Q: What does HSE06 give for In at the Al position in melt-quenched amorphous Al2SiO5 (⟨…⟩ over sites) (remark: this method failed its lab check; a learned potential made the glass; HSE06 spreads holes too much in silica)?
A: The U_eff (q = -1) is -0.51 eV.

Task: estimate the HSE06 result for the O vacancy in melt-quenched amorphous LaAlO3 (⟨…⟩ over sites) (remark: this method failed its lab check; a learned potential made the glass).
Answer: U_eff (q = +1) -0.10 eV, U_eff (q = 0) 1.32 eV and U_eff (q = -1) 0.26 eV

Q: What does HSE06 give for Te on Al's site in amorphous AlN (mean over sites) (remark: this method failed its lab check in oxides; a learned potential made the glass)?
A: The U_eff (q = +2) is 0.28 eV and the U_eff (q = +1) is 1.87 eV.

Task: estimate the HSE06 result for Pb at the In position in melt-quenched amorphous InGaZnO4 (⟨…⟩ over sites) (remark: this method failed its lab check; a learned potential made the glass).
Answer: U_eff (q = 0) -0.35 eV

Q: What does HSE06 give for Ti at the Hf position in melt-quenched amorphous Al2HfO5 (⟨…⟩ over sites) (remark: this method failed its lab check; a learned potential made the glass)?
A: The U_eff (q = -1) is 1.61 eV.

Q: What does HSE06 give for Co at the Ge position in melt-quenched amorphous GeO2 (⟨…⟩ over sites) (remark: this method failed its lab check; a learned potential made the glass)?
A: The U_eff (q = -1) is 2.16 eV.